Computed values

According to r2SCAN with spin–orbit coupling, NiPt2Ag intermetallic (P4/mmm, No. 123) has an orbital magnetic moment of silver with spins along c of -0.003 μ_B.
At the r2SCAN+rVV10 level, a film of CdTe(111)B on Lu2SiO5(11-1) shows a work of interfacial separation of 0.85 J/m², a shortest nearest-neighbor distance across the interface of 2.21 angstrom and an interface dipole of 1.18 eV.
According to r2SCAN meta-GGA, Ga4NP3 (P-4m2, No. 115) has a length of lattice vector a of 3.704 angstrom, a c lattice constant of 10.34 angstrom, a volumetric mass density of 4.518 g/cc and a ⟨d_NN⟩ of 2.234 angstrom.
At the perturbation theory (r2SCAN) level, Ag2HgSiTe4 (I-4, No. 82) (temperature: 600, bands: hse06, carriers: holes, doping: 19) shows an AMSET input high-frequency relative permittivity of 10.8.
At the r2SCAN+rVV10 level, Tm5Sb3 (thulium antimonide) (P63/mcm, No. 193) shows an E_f of -1.04 eV per atom.
According to EV93, AlHfInMgO6 (R3, No. 146) has a mean high-frequency relative permittivity of 3.792, a mean long-wavelength refractive index of 1.947 and a n_e − n_o of -0.031.
At the r2SCAN meta-GGA level, Kr (krypton) (Fm-3m, No. 225) shows an E_onset (α = 10 μm⁻¹) of 8.687 eV, a R(589 nm) of 2.524 %, a 589 nm refractive index of 1.378, an extinction coefficient κ (λ = 589 nm) of 0.000, a 193 nm refractive index of 1.474 and an extinction coefficient κ (λ = 193 nm) of 0.000. When Kr (solid, Fm-3m) is measured, the refractive index is 1.346 (at 546.1 nm, solid at the triple point).
According to r2SCAN meta-GGA, Rb3Ac3ZrO8 (R-3m) has an electron DOS mass m_de of 0.57 m₀, an effective density of states for electrons at T = 300 K of 1.1e+19 cm^-3, an energy of the next conduction band above the lowest one of 0.72 eV, a m_h of 1.3 m₀, a valence-band density-of-states effective mass of 2.4 m₀ and a N_V (300 K) of 9.5e+19 cm^-3.
At the r2SCAN meta-GGA level, Cm4Zr3TiO14 (R-3m, No. 166) shows a Bader partial charge averaged over Cm sites of 2.15 e, an average QTAIM charge of Zr of 2.68 e, an average QTAIM charge of Ti of 2.39 e and an average QTAIM charge of O of -1.36 e.
According to evGW0@r2SCAN, ScZn3AlO6 (scandium zinc aluminum oxide) (R3m, No. 160) (under 3 GPa) has a theoretical electronic band gap of 4.55 eV.
At the r2SCAN+rVV10 level, Mg6Sb2Te3 (Imm2, No. 44) shows a volumetric mass density of 3.66 g/cc, an energy relative to competing phases of 61 meV per atom and a cohesive energy of 2.91 eV per atom.
At the GW (G₀W₀@r2SCAN) level, Sr3MgTa2O9 (strontium magnesium tantalate) (P-3m1, No. 164) shows a theoretical electronic band gap of 5.60 eV.
At the HSE06 hybrid DFT level, CdMgSeTe (I212121, No. 24) shows a theoretical minimum direct energy gap of 2.143 eV.
According to r2SCAN+rVV10, a film of HfN(100) on Cu3Sn(001) has a work of interfacial separation of 1.88 J/m², a shortest nearest-neighbor distance across the interface of 2.89 angstrom and a ΔΦ (film relative to the substrate) of -2.41 eV.
According to r2SCAN meta-GGA, Sc3NiIr2 intermetallic (P4/mmm, No. 123) has a zz component of the Ni electric-field-gradient tensor in its principal axis system of -0.16 ×10²¹ V/m², an EFG asymmetry (Ni) of 0.00, a size of the Ni NMR quadrupolar coupling C_Q of 0.635 MHz and a highest zero-field quadrupole resonance frequency of the Ni nuclei of 0.317 MHz.
According to GGA-PBEsol, BaCaN4 (barium calcium nitride) (C2, No. 5) ([001], [010] shear strain component = +4.5%) has a mean density of states in a window of roughly ±0.2 eV centred on E_F of 0.433 states/eV per atom, an E_strained − E_unstrained of 3.587 meV per atom and a shear stress τ of 1.663 GPa.
According to r2SCAN meta-GGA, the 193Ir Mössbauer spectrum of LaIrIn (C2/m) has a chemical isomer shift of Ir relative to iridium metal of 0.87 mm/s.
At the r2SCAN with spin–orbit coupling level, conduction electrons in Y3MgAlS7 (yttrium magnesium aluminum sulfide) (P63, No. 173) shows a S (900 K, doping 1e+18 cm⁻³) of -745 μV/K, a S (900 K, doping 1e+19 cm⁻³) of -547 μV/K, a S (900 K, doping 1e+20 cm⁻³) of -349 μV/K and a S (900 K, doping 1e+21 cm⁻³) of -152 μV/K.
At the r2SCAN meta-GGA level, Tl2ZrF6 (thallium zirconium fluoride) (P42/mnm, No. 136) shows a mean atoms-in-molecules (AIM) basin volume for Tl of 32.5 Å³, a mean atoms-in-molecules (AIM) basin volume for Zr of 9.9 Å³ and a mean atoms-in-molecules (AIM) basin volume for F of 17.9 Å³.
According to HSE06 hybrid DFT, wolframite-type MgWO4 (P2/c) has a theoretical electronic band gap of 4.87 eV. Measurements on MgWO4 (P2/c) find a band gap of 4.06 eV (wolframite, direct, optical absorption).
According to r2SCAN meta-GGA, RhPdCuAl intermetallic (F-43m, No. 216) (under 6 GPa) has a lowest ω_opt(Γ) (< 0 if imaginary) of 191.5 cm^-1.
According to r2SCAN meta-GGA, ZrCrCo intermetallic (Amm2, No. 38) has an average QTAIM charge of Zr of 1.25 e, an average QTAIM charge of Cr of -0.30 e and an average QTAIM charge of Co of -0.95 e.
At the r2SCAN+rVV10 with HSE06 band edges level, a Ta2AlC(0001) contact on ZnGa2Se4(100) (remark: this method failed a lab check: a barrier's change between two metals on one substrate) shows an n-SBH of 1.66 eV and a p-SBH of 0.764 eV.
According to SOGGA, Pb2O3 (lead sesquioxide) (P21/c, No. 14) (remark: doubtful: it includes the strain energy of another functional's geometry) has an E_f of -1.01 eV per atom. Experimentally, Pb2O3 (P21/c) has a formation enthalpy of -491.7 kJ/mol (298 K).